Calculated properties

At the DFT-LDA level, triclinic Br2Cd3Cl4 (space group #2) shows a volume of the conventional unit cell (9 atoms) of 212.3 Å³. At the r²SCAN+D3(BJ)-ATM level, tetragonal Hf2Ir3Mg (space group #123) shows a volume of the conventional unit cell (Z = 1) of 99.14 Å³. According to HSE06 hybrid DFT, orthorhombic NiSi2Ti (space group #31) has a conventional cell volume (8 atoms) of 102.1 Å³. At the r2SCAN meta-GGA level, BaAl2S4 (space group Cccm) shows a unit cell volume of 722.7 Å³ and a number of atoms in the cell of 28. According to N12, LaRh (space group P21/m) has a unit cell volume (Z = 2) of 92.55 Å³. At the DFT (PBEsol) level, orthorhombic CuIn2Ni2Pd (space group #65) shows a volume of the unit cell (12 atoms) of 200.7 Å³. At the r2SCAN meta-GGA level, rhombohedral C4Ca3N8Sn (space group #160) shows a unit cell volume (hexagonal axes) of 716.6 Å³ and a number of atoms in the cell of 48. At the r2SCAN meta-GGA level, Cr6C (space group P4/mmm) shows a unit cell volume of 82.18 Å³ and a number of formula units Z of 1. According to MACE-MPA-0 (machine-learned potential), tetragonal AlCo3S4 (space group #121) has a unit cell volume (Z = 2) of 264.8 Å³. At the r2SCAN meta-GGA level, orthorhombic Hf2O6SnSr (space group #38) shows a unit cell volume of 280.3 Å³ and a number of atoms in the cell of 20. At the r2SCAN meta-GGA level, Rb3LaF6 (space group P-31c) shows a cell volume V of 501.8 Å³, a number of atoms in the cell of 20 and a volume per atom of 25.09 Å³. According to r2SCAN meta-GGA, monoclinic Ag2Cl8Mg3 (space group #12) has a conventional cell volume of 600.6 Å³ and a number of atoms in the cell of 26. According to r2SCAN meta-GGA, tetragonal AlLa2Y (space group #99) has a conventional cell volume (Z = 1) of 125.3 Å³. According to DFT (PBEsol), Np2Rh2Al (space group P4/mbm) has a cell volume V of 188.1 Å³ and a number of atoms in the cell of 10. At the mBEEF level, cubic SeSn4Te3 (space group #221) shows a unit-cell volume of 245.6 Å³ and a number of atoms in the cell of 8. According to r2SCAN meta-GGA, rhombohedral F48GeS7Sn32 (space group #146) has a unit cell volume (hexagonal axes) of 5156 Å³ and a number of formula units Z of 3. At the r²SCAN+rVV10 level, La3GeBi (space group Cmcm) shows a unit-cell volume (20 atoms) of 659.8 Å³ and a volume per atom of 32.99 Å³. At the r2SCAN meta-GGA level, Ir4SnPb3 (space group Imm2) shows a unit cell volume of 331.0 Å³ and a number of atoms in the cell of 16. At the Stillinger-Weber (force field) level, hexagonal CdHgS2 (space group #186) shows a volume of the unit cell of 199.9 Å³, a number of formula units Z of 2 and a volume per atom of 24.98 Å³. At the r2SCAN meta-GGA level, rhombohedral Al2AsBiO6 (space group #146) shows a conventional cell volume (hexagonal axes, Z = 3) of 406.8 Å³. According to PET-OMAD-S (machine-learned potential), triclinic BrCu2Ga4IS6 (space group #1) has a volume of the unit cell of 300.6 Å³ and a number of formula units Z of 1. At the r2SCAN meta-GGA level, AuCu3-type Al3Pu (remark: not the ground state) shows a unit cell volume (4 atoms) of 77.02 Å³ and a volume per atom of 19.26 Å³. At the DFT (PBE) level, orthorhombic N2TaV (space group #25) shows a unit cell volume (Z = 1) of 39.59 Å³. According to r²SCAN+rVV10, cubic Pt3Sb4Th3 (space group #220) has a volume of the conventional unit cell of 968.4 Å³ and a number of atoms in the cell of 40. At the PET-OMAD-S (machine-learned potential) level, orthorhombic Al2BaBi4Ca (space group #74) shows a cell volume of 939.7 Å³, a number of formula units Z of 4 and a volume per atom of 29.37 Å³. According to DFT (PBEsol), orthorhombic Al6Mg5O14 (space group #51) has a conventional cell volume of 476.0 Å³ and a number of atoms in the cell of 50. At the HSE06 hybrid DFT level, cubic CdNi4Sc (space group #216) shows a cell volume of 317.9 Å³ and a number of formula units Z of 4. At the r2SCAN meta-GGA level, monoclinic IrTi5 (space group #12) shows a unit cell volume of 194.4 Å³ and a number of formula units Z of 2. At the DFT (PBEsol) level, monoclinic Ge16Hf15Os (space group #8) shows a unit cell volume (64 atoms) of 1131 Å³. According to DFT (PBEsol), tetragonal Mn3Ti5 (space group #123) has a unit cell volume (Z = 1) of 109.5 Å³ and a volume per atom of 13.68 Å³. According to PET-MAD-S 1.6 (machine-learned potential), Zr2SiC (space group P63/mmc) has a cell volume V of 130.4 Å³, a number of formula units Z of 2 and a volume per atom of 16.30 Å³. At the r²SCAN+U level, orthorhombic Cl2Co2O (space group #70) shows a unit cell volume (40 atoms) of 658.0 Å³ and a volume per atom of 16.45 Å³.